[r²SCAN, intrinsic part, bands filled at 300 K] AlBe2Ir2 in P4/mbm: collinear spin Hall conductivity from r2SCAN with spins parallel to the spin current = 834 ħ/e S/cm, r2SCAN SHC = 1116 ħ/e S/cm